r²SCAN predicts that TiIr2 in Immm has a volume per atom of 14.7 A^3/atom.
r2SCAN with spin–orbit coupling gives tetragonal Yb4As2O in I4/mmm, tetragonal (remark: The undoped crystal's own electrons and holes change the coefficient by 10 μV/K or more up to 10²¹ per cm³ at 300 K, up to 10²¹ at 600 K and up to 10²¹ at 900 K, and the second set's often at heavier doping and lower temperature too. Those values, of which some even have their sign reversed, hang on the overlap, and on giving electrons and holes the same relaxation time. r2SCAN can close a real gap; The holes are so heavy that they may hop rather than move in bands, which the calculation assumes) a Seebeck tensor component Saa at room temperature without doping of -112 uV/K, a Seebeck tensor component Saa at 600 K without doping of -117 uV/K, a Seebeck tensor component Saa at 900 K without doping of -105 uV/K, an intrinsic Seebeck coefficient along the c axis at room temperature of -64 uV/K, an intrinsic Seebeck coefficient along the c axis at 600 K of -102 uV/K and an intrinsic Seebeck coefficient along the c axis at 900 K of -95 uV/K.
r2SCAN with spin–orbit coupling gives electron carriers in tetragonal Cu2MgSnSe4 in I-4, tetragonal (remark: The undoped crystal's own electrons and holes change the coefficient by 10 μV/K or more up to 10¹⁸ per cm³ at 600 K and up to 10¹⁹ at 900 K, and the second set's often at heavier doping and lower temperature too. Those values hang on the gap, and on giving electrons and holes the same relaxation time. r2SCAN usually makes a gap too narrow. HSE06 gives these bands a gap of 0.93 eV) a thermopower at 900 K for a doping level of 1e+18 cm⁻³ of -133 uV/K, a thermopower at 900 K for a doping level of 1e+19 cm⁻³ of -173 uV/K and a thermopower at 900 K for a doping level of 1e+20 cm⁻³ of -156 uV/K.
r2SCAN+U shifted to the HSE06 gap gives tetragonal AgNi2F6 in P42/mnm, tetragonal a calculated blueshift of the absorption onset from the bandgap of 0.83 eV, an E_onset (direct absorption, α = 10/μm) of 3.21 eV, an α_dir(589 nm) of 0.019 per μm and a maximum theoretical PV efficiency for a 0.5-micrometer-thick absorber (direct absorption only) of 7.6 %.
r²SCAN gives monoclinic Mo2Ni6Rh in C2/m, monoclinic a reflectance (λ = 450 nm) of 69 %, a reflectance (λ = 550 nm) of 69 %, a reflectance (λ = 633 nm) of 68 % and a reflectance (λ = 650 nm) of 68 %.
r²SCAN gives orthorhombic Ni5AuZn6 in Cmmm, orthorhombic a Ni–Zn nearest-neighbor distance of 2.47 Å and an Au–Zn nearest-neighbor distance of 2.63 Å.
HSE06 predicts that Mg on Sc's site next to a vacancy of Sc in cubic Sc2O3 in Ia-3 has a metastable trap level Et − Ev (-1/-2) of 2.40 eV, a metastable trap depth Ec − Et (-1/-2) of 3.30 eV, a metastable trap level Et − Ev (-2/-3) of 1.95 eV and a metastable trap depth Ec − Et (-2/-3) of 3.74 eV.
HSE06 predicts that cubic HfNiRhIn in F-43m, cubic (in the unit cell of HfRuRhIn) has a lowest optical-branch frequency at the BZ center (negative for an imaginary mode) of 106.6 cm⁻¹.
GGA-PBEsol gives rhombohedral Zr4NbCN4 in R3m, rhombohedral a ΔHf of -1.63 eV per atom.
r²SCAN gives orthorhombic LiRhSnO4 in Imma, orthorhombic an average QTAIM charge of Li of 0.91 e, an average QTAIM charge of Rh of 1.33 e, an average QTAIM charge of Sn of 2.48 e and an average QTAIM charge of O of -1.18 e.
MS0 gives triclinic MnPtSe4 in P-1, triclinic a largest single-site spin moment (m_max) of 3.226 μB.
r²SCAN predicts that cubic Mn4GaSe8 in F-43m, cubic has a barycentre of the filled part of the Se 4p band referenced to the Fermi energy of -3.28 eV.
r2SCAN shifted to the HSE06 gap gives Li3ReH6 in Cmc21 an index of refraction along a at a wavelength of 589 nm of 2.28, an index of refraction along b at a wavelength of 589 nm of 2.31 and a real part of the refractive index for E ∥ c at 589 nm of 2.39.
HSE06 with spin–orbit coupling predicts that the InxAl1−xAs (x = 0.625)/In0.8125Al0.1875As0.9375Sb0.0625 interface, coherently strained to (001)-oriented In0.0625Ga0.9375Sb has a CBO (In0.8125Al0.1875As0.9375Sb0.0625 − In0.625Al0.375As) of -0.226 eV, a VBO (In0.625Al0.375As − In0.8125Al0.1875As0.9375Sb0.0625) of -0.045 eV, a calculated Eg(In0.625Al0.375As) of 0.745 eV and a calculated Eg(In0.8125Al0.1875As0.9375Sb0.0625) of 0.474 eV.
r²SCAN gives rhombohedral Sb2(SO4)3 in R-3, rhombohedral an n-type DOS effective mass of 6.7 m₀, an effective DOS Nc (T = 300 K) of 4.4e+20 per cm³, a splitting between the lowest and second-lowest conduction bands of 0.00 eV, a hole effective mass of 5.8 m₀, a hole density-of-states effective mass of 7.5 m₀ and an effective valence band density of states (300 K) of 5.2e+20 per cm³.
WC gives the neutral point defect Vac_Zn (site 2 of 2) in tetragonal Mg3Cd3Zn2S8 in P-4, tetragonal (32 atoms per supercell, pure elements as reference) (remark: doubtful: it includes the strain energy of another functional's geometry) a ΔEf of 4.59 eV.
r2SCAN+rVV10 predicts that the CsCl-type TlCl (100)/cubic SrS (100) interface has an ideal work of separation of 0.26 J/m2, a minimum atom–atom distance between film and substrate of 3.04 Å and an interface dipole potential step ΔV of 0.06 eV.
r2SCAN+rVV10 gives AgSnBr3 in P21/m an average QTAIM charge of Ag of 0.53 e, an average QTAIM charge of Sn of 1.17 e and an average QTAIM charge of Br of -0.57 e.
r2SCAN with spin–orbit coupling predicts that orthorhombic Ca2SnTe3 in Immm, orthorhombic (remark: The undoped crystal's own electrons and holes change the coefficient by 10 μV/K or more up to 10¹⁸ per cm³ at 900 K, and the second set's often at heavier doping and lower temperature too. Those values hang on the gap, and on giving electrons and holes the same relaxation time. r2SCAN usually makes a gap too narrow. HSE06 gives these bands a gap of 1.51 eV) has an intrinsic Seebeck coefficient at 600 K of -404 uV/K and an intrinsic Seebeck coefficient at 900 K of -284 uV/K.
r2SCAN shifted to the HSE06 gap with spin–orbit coupling predicts that Pb2SCl2 in P-3m1 has a calculated blueshift of the absorption onset from the bandgap of 0.10 eV, an E_onset (direct absorption, α = 10/μm) of 2.86 eV, an α_dir(589 nm) of 1.8 per μm and a maximum theoretical PV efficiency for a 0.5-micrometer-thick absorber (direct absorption only) of 21.7 %.
r2SCAN+SOC predicts that monoclinic In4Al2NP5 in Pm, monoclinic (remark: doubtful: the gap is so narrow that the bands may be crossed or inverted) has a calculated minimum direct energy gap of 0.063 eV.
r2SCAN+rVV10 predicts that monoclinic MgMoO4 in C2/c, monoclinic has an effective mass of holes in the a direction of 0.91 m₀ and a hole effective mass perpendicular to the ab plane of 1.3 m₀.
r²SCAN gives Ta2WFe in Fm-3m a volume per atom of 15.6 A^3/atom.
HSE06 predicts that rhombohedral LaPdCuZn in R3m, rhombohedral has a bulk modulus K of 73 GPa.